DFT (PBE) run on periclase (MgO) finished: volume of the conventional unit cell (8 atoms) = 78.22 Å³
rev-vdW-DF2 run on NbSe3TeTi (P3m1, no. 156) finished: volume of the conventional unit cell (6 atoms) = 135.7 Å³
r2SCAN+U run on Ni2O5Y2 (I4/mmm, no. 139) finished: volume of the conventional unit cell (18 atoms) = 226.8 Å³
r2SCAN meta-GGA run on ReSiTi (P-62m, no. 189) finished: volume of the conventional unit cell (9 atoms) = 128.3 Å³
r2SCAN meta-GGA run on In2Ga4AlP7 (R3m) finished: volume of the conventional unit cell (hexagonal axes) = 915.3 Å³, number of formula units Z = 3, volume per atom = 21.79 Å³
SevenNet-l3i5+D3(BJ) (machine-learned potential) run on NbO4Sc (Cmmm, no. 65) finished: volume of the conventional unit cell = 145.3 Å³, number of atoms in the cell = 12
revPBE+D3 run on Se4Sn2Sr (Fdd2, no. 43) (remark: it relaxed far from the starting structure) finished: volume of the conventional unit cell (Z = 32) = 6377 Å³
rVV10 run on S6TiZr (P-1, no. 2) finished: volume of the conventional unit cell = 324.5 Å³, number of formula units Z = 2
r2SCAN meta-GGA run on NdVO4 (P21/c) finished: volume of the conventional unit cell (Z = 4) = 320.9 Å³
r2SCAN+U run on Ca3Co4O9 (P1) finished: volume of the conventional unit cell = 632.2 Å³, number of formula units Z = 3, volume per atom = 13.17 Å³
r2SCAN meta-GGA run on BaFLaS2 (P4/nmm, no. 129) finished: volume of the conventional unit cell (10 atoms) = 261.6 Å³
r2SCAN+rVV10 run on chalcopyrite As2SiZn finished: volume of the conventional unit cell (Z = 4) = 339.8 Å³
MACE-MPA-0 (machine-learned potential) run on V5Al4 (I4/mmm) finished: volume of the conventional unit cell (18 atoms) = 254.5 Å³
r2SCAN meta-GGA run on Cu2Ga4NiY (R-3m, no. 166) finished: volume of the conventional unit cell (hexagonal axes) = 374.2 Å³, number of formula units Z = 3, volume per atom = 15.59 Å³
DFT (PBEsol) run on otavite (CCdO3) finished: volume of the conventional unit cell (hexagonal axes, 30 atoms) = 344.7 Å³
r2SCAN meta-GGA run on Al2Mg (Fd-3m, no. 227) finished: volume of the conventional unit cell (Z = 8) = 441.1 Å³
DFT (PBEsol) run on Co2FeNi2 (R3m, no. 160) finished: volume of the conventional unit cell (hexagonal axes, Z = 3) = 157.9 Å³
DFT (PBEsol) run on AsBr2NaSn2 (P-6m2, no. 187) finished: volume of the conventional unit cell (Z = 1) = 165.3 Å³
DFT (PBEsol) run on B4Ir5 (P63/mmc, no. 194) finished: volume of the conventional unit cell = 197.5 Å³, number of atoms in the cell = 18
MACE-MPA-0+D3(BJ) (machine-learned potential) run on Ba2InTaO6 (Fm-3m) finished: volume of the conventional unit cell = 580.6 Å³, number of formula units Z = 4
SevenNet-0 (machine-learned potential) run on CdPbSn2Te4 (I4/mmm, no. 139) finished: volume of the conventional unit cell (16 atoms) = 520.7 Å³
r2SCAN+D3(BJ) run on IrNbSr (P4/nmm, no. 129) finished: volume of the conventional unit cell = 149.2 Å³, number of atoms in the cell = 6
r2SCAN meta-GGA run on NiV8 (I4/mmm, no. 139) finished: volume of the conventional unit cell (18 atoms) = 231.8 Å³
PET-OMat-S (machine-learned potential) run on CsF5KMoO (Imm2, no. 44) finished: volume of the conventional unit cell (18 atoms) = 387.1 Å³